First-principles data

The point defect F_{O} in In0.1429Ga0.1429Zn0.1429O0.5714 glass (site-averaged, E_F at the VBM, chemical potentials referenced to molecular F2 and O2) was studied in r²SCAN (remark: the same calculation in HSE06 failed its lab check; a learned potential made the glass; only 2 of 6 sites gave a value), where its formation energy E^f[X^q] at q = -1 equals 2.08 eV.